{"compound": "C4H13NO6P2Zn", "space_group": "P-1", "method": "r2SCAN+rVV10", "B/G": 2.35, "longitudinal sound velocity vL [km s⁻¹]": 4.30, "vt [km s⁻¹]": 2.24, "vm [km s⁻¹]": 2.50, "Debye temp. [K]": 359, "amorphous limit of the lattice thermal conductivity [W/(m K)]": 1.1}
{"compound": "Zr4VGa3", "space_group": "I4/mcm", "method": "DFT (r2SCAN)", "remark": "metallic, and in good metals electrons carry most of the heat", "B/G": 1.87, "longitudinal sound velocity vL [km s⁻¹]": 5.31, "vt [km s⁻¹]": 2.97, "vm [km s⁻¹]": 3.30, "Debye temp. [K]": 369, "amorphous limit of the lattice thermal conductivity [W/(m K)]": 0.88}
{"compound": "CuPd2S4", "space_group": "Fd-3m", "method": "DFT (r2SCAN)", "remark": "metallic, and in good metals electrons carry most of the heat", "B/G": 3.38, "longitudinal sound velocity vL [km s⁻¹]": 5.15, "vt [km s⁻¹]": 2.37, "vm [km s⁻¹]": 2.67, "Debye temp. [K]": 306, "amorphous limit of the lattice thermal conductivity [W/(m K)]": 0.82}
{"compound": "La5PdGa4", "space_group": "P4/mmm", "method": "DFT (r2SCAN)", "remark": "metallic, and in good metals electrons carry most of the heat", "B/G": 2.58, "longitudinal sound velocity vL [km s⁻¹]": 3.61, "vt [km s⁻¹]": 1.83, "vm [km s⁻¹]": 2.05, "Debye temp. [K]": 205, "amorphous limit of the lattice thermal conductivity [W/(m K)]": 0.46}